When tetragonal La₂PdPt₃Ge₄ (space group #115) is calculated with r2SCAN, the unit cell volume (Z = 1) is 194.5 Å³. We ran PET-OMat-S (machine-learned potential) on tetragonal NaAgCl₂ (space group #123) and found that its unit cell volume is 89.58 Å³ and its number of formula units Z is 1. When monoclinic Li₃Mg₂FeO₆ (space group #12) is calculated with r²SCAN+U, the unit cell volume (Z = 2) is 210.0 Å³. When monoclinic germania (space group #9) is calculated with PET-MAD-S 1.6 (machine-learned potential), the unit cell volume (24 atoms) is 387.2 Å³ and the volume per atom is 16.14 Å³. We ran RPBE on cubic MgZn₃O₄ (space group #221) and found that its unit cell volume is 82.85 Å³, its number of formula units Z is 1 and its volume per atom is 10.36 Å³. We ran r2SCAN on monoclinic NbS₂Cl₂ (space group #12) and found that its unit cell volume is 461.2 Å³, its number of formula units Z is 4 and its volume per atom is 23.06 Å³. We ran HSE06 on tetragonal Ga₃NAs₂ (space group #119) and found that its unit cell volume (Z = 2) is 221.0 Å³. We ran MACE-MPA-0 (machine-learned potential) on B1 indium monoselenide and found that its unit cell volume (Z = 4) is 211.8 Å³. When α-TiPd is calculated with HSE06+D3, the unit cell volume (Z = 2) is 58.64 Å³. We ran PBEsol on SbRuO3 (space group R3c) and found that its unit cell volume (hexagonal axes) is 338.1 Å³ and its number of formula units Z is 6. When monoclinic NaCu₂O₂(SO₄)₂ (space group #12) is calculated with r2SCAN, the unit cell volume is 354.9 Å³ and the number of atoms in the cell is 30. When tetragonal silver indium selenide (space group #129) is calculated with MACE-MPA-0 (machine-learned potential), the unit cell volume is 188.7 Å³, the number of atoms in the cell is 8 and the volume per atom is 23.58 Å³. We ran r2SCAN on orthorhombic Hf₂ZrPbB₅ (space group #65) and found that its unit cell volume (Z = 4) is 465.5 Å³. We ran r²SCAN+rVV10 on monoclinic YCuNiS₄ (space group #8) and found that its unit cell volume (Z = 2) is 264.0 Å³. We ran r²SCAN+rVV10 on orthorhombic Ba₂RhPtBi₄ (space group #38) and found that its unit cell volume (Z = 2) is 480.0 Å³ and its volume per atom is 30.00 Å³. We ran PBE+D3(BJ) on In3GaTeSe3 (space group P3m1) and found that its unit cell volume (8 atoms) is 236.7 Å³. When cubic CoInSn (space group #216) is calculated with r2SCAN, the unit cell volume (Z = 4) is 231.2 Å³ and the volume per atom is 19.26 Å³. When orthorhombic Cs₂SnTe₃ (space group #61) is calculated with r²SCAN+rVV10, the unit cell volume (48 atoms) is 2272 Å³. We ran MACE-MPA-0 (machine-learned potential) on monoclinic Nb₂Se (space group #12) and found that its unit cell volume is 450.7 Å³ and its number of atoms in the cell is 24. We ran r2SCAN on LiS (space group P63/mmc) and found that its unit cell volume is 130.1 Å³, its number of atoms in the cell is 8 and its volume per atom is 16.27 Å³. When tetragonal In₆ZnGeN₈ (space group #111) is calculated with r²SCAN+D3(BJ), the unit cell volume is 230.0 Å³, the number of formula units Z is 1 and the volume per atom is 14.37 Å³. We ran SevenNet-l3i5 (machine-learned potential) on orthorhombic Y₂ScInN₄ (space group #65) and found that its unit cell volume (16 atoms) is 219.3 Å³. When chalcopyrite BeSiP₂ is calculated with r2SCAN, the unit cell volume (Z = 4) is 267.2 Å³. We ran r2SCAN on tetragonal KNa₂PO₄ (space group #121) and found that its unit cell volume (16 atoms) is 220.3 Å³. When ZrCo4Ga8 (space group I4/mmm) is calculated with PBE, the unit cell volume (26 atoms) is 365.8 Å³. We ran r2SCAN on InN (space group F-43m) and found that its unit cell volume (Z = 4) is 124.9 Å³. We ran r2SCAN on tetragonal SrPdCuSbAs (space group #129) and found that its unit cell volume (Z = 2) is 213.1 Å³. We ran r2SCAN on monoclinic FrSeO₂F (space group #11) and found that its unit cell volume (10 atoms) is 241.9 Å³ and its volume per atom is 24.19 Å³. When Fe2Pd2Ni3Pt3 (space group P1) is calculated with r2SCAN, the unit cell volume is 133.7 Å³, the number of atoms in the cell is 10 and the volume per atom is 13.37 Å³. When tetragonal YCoB (space group #129) is calculated with r²SCAN+rVV10, the unit cell volume (Z = 2) is 93.66 Å³. We ran BEEF-vdW on Ni2CuSb (space group Fm-3m) and found that its unit cell volume (16 atoms) is 218.4 Å³. When orthorhombic inverse perovskite Sr₃SiO is calculated with PBEsol, the unit cell volume (Z = 4) is 498.1 Å³ and the volume per atom is 24.91 Å³.